DFT results

With DFT (PBEsol), we obtain for Nb3MoCN2 in Immm a unit cell volume of 161.9 Å³ and a number of atoms in the cell of 14.